Simulation summary

## As4 Ge1 S4 in I41/a
r2SCAN+rVV10 results
lowest optical phonon frequency at Γ: 36 cm^-1
highest zone-centre vibrational frequency including the LO shift: 398 cm^-1
inverse effective dielectric constant (1/ε∞ − 1/ε_0): 0.0255

## Bi2BrI5 in Cm, sheet, 2 layers
PBE+D3(BJ) results
cleavage energy Ecl: 0.20 J m⁻²